r2SCAN + spin-orbit coupling gives conduction electrons in lead(II) zirconate (R-3, rhombohedral) a thermoelectric power (TEP) at 600 K with doping of 1e+18 per cubic centimetre of -755 μV K⁻¹, a thermoelectric power (TEP) at 600 K with doping of 1e+19 per cubic centimetre of -557 μV K⁻¹, a thermoelectric power (TEP) at 600 K with doping of 1e+20 per cubic centimetre of -358 μV K⁻¹ and a thermoelectric power (TEP) at 600 K with doping of 1e+21 per cubic centimetre of -162 μV K⁻¹.

HSE06 + spin-orbit coupling gives conduction electrons in Mg6HfO8 (Fm-3m, cubic) a thermoelectric power (TEP) at 600 K with doping of 1e+18 per cubic centimetre of -456 μV K⁻¹, a thermoelectric power (TEP) at 600 K with doping of 1e+19 per cubic centimetre of -262 μV K⁻¹ and a thermoelectric power (TEP) at 600 K with doping of 1e+20 per cubic centimetre of -97 μV K⁻¹.

r2SCAN + spin-orbit coupling gives electrons in cubic BaSnO3 (Pm-3m) a thermoelectric power (TEP) at 600 K with doping of 1e+18 per cubic centimetre of -375 μV K⁻¹, a thermoelectric power (TEP) at 600 K with doping of 1e+19 per cubic centimetre of -188 μV K⁻¹ and a thermoelectric power (TEP) at 600 K with doping of 1e+20 per cubic centimetre of -59 μV K⁻¹.

r2SCAN + spin-orbit coupling predicts that valence-band holes in Mg2CdO3 (P-3m1, trigonal) has a thermoelectric power (TEP) at 600 K with doping of 1e+18 per cubic centimetre of 864 μV K⁻¹, a thermoelectric power (TEP) at 600 K with doping of 1e+19 per cubic centimetre of 665 μV K⁻¹, a thermoelectric power (TEP) at 600 K with doping of 1e+20 per cubic centimetre of 467 μV K⁻¹ and a thermoelectric power (TEP) at 600 K with doping of 1e+21 per cubic centimetre of 270 μV K⁻¹.

r2SCAN + spin-orbit coupling predicts that valence-band holes in Ag2SnTeSe2 (Cmc21, orthorhombic) (remark: The undoped crystal's own electrons and holes change the coefficient by 10 μV/K or more up to 10¹⁸ per cm³ at 300 K, up to 10¹⁹ at 600 K and up to 10²⁰ at 900 K, and the second set's often at heavier doping and lower temperature too. Those values, of which some even have their sign reversed, hang on the gap, and on giving electrons and holes the same relaxation time. r2SCAN usually makes a gap too narrow. HSE06 gives these bands a gap of 0.63 eV) has a thermoelectric power (TEP) at 600 K with doping of 1e+18 per cubic centimetre of -110 μV K⁻¹, a thermoelectric power (TEP) at 600 K with doping of 1e+19 per cubic centimetre of 264 μV K⁻¹, a thermoelectric power (TEP) at 600 K with doping of 1e+20 per cubic centimetre of 220 μV K⁻¹ and a thermoelectric power (TEP) at 600 K with doping of 1e+21 per cubic centimetre of 96 μV K⁻¹.

r2SCAN + spin-orbit coupling predicts that electrons in BaSe3 (P-421m) has a thermoelectric power (TEP) at 600 K with doping of 1e+18 per cubic centimetre of -608 μV K⁻¹, a thermoelectric power (TEP) at 600 K with doping of 1e+19 per cubic centimetre of -412 μV K⁻¹, a thermoelectric power (TEP) at 600 K with doping of 1e+20 per cubic centimetre of -232 μV K⁻¹ and a thermoelectric power (TEP) at 600 K with doping of 1e+21 per cubic centimetre of -111 μV K⁻¹.

HSE06 + spin-orbit coupling predicts that valence-band holes in ordered Ga0.25Al0.75As (P-43m, cubic) has a thermoelectric power (TEP) at 600 K with doping of 1e+18 per cubic centimetre of 593 μV K⁻¹, a thermoelectric power (TEP) at 600 K with doping of 1e+19 per cubic centimetre of 396 μV K⁻¹, a thermoelectric power (TEP) at 600 K with doping of 1e+20 per cubic centimetre of 214 μV K⁻¹ and a thermoelectric power (TEP) at 600 K with doping of 1e+21 per cubic centimetre of 87 μV K⁻¹.

r2SCAN + spin-orbit coupling predicts that valence-band holes in RbCu3S2 (C2/m, monoclinic) (remark: The undoped crystal's own electrons and holes change the coefficient by 10 μV/K or more up to 10¹⁹ per cm³ at 900 K, and the second set's often at heavier doping and lower temperature too. Those values hang on the gap, and on giving electrons and holes the same relaxation time. r2SCAN usually makes a gap too narrow. HSE06 gives these bands a gap of 1.54 eV) has a thermoelectric power (TEP) at 600 K with doping of 1e+18 per cubic centimetre of 677 μV K⁻¹, a thermoelectric power (TEP) at 600 K with doping of 1e+19 per cubic centimetre of 484 μV K⁻¹, a thermoelectric power (TEP) at 600 K with doping of 1e+20 per cubic centimetre of 286 μV K⁻¹ and a thermoelectric power (TEP) at 600 K with doping of 1e+21 per cubic centimetre of 101 μV K⁻¹.